Calculated properties

Calculations on Hf2 Se1 Zr1 in Cmcm with HSE yield a conventional cell volume (16 atoms) of 323.6 Å³ and a volume per atom of 20.23 Å³.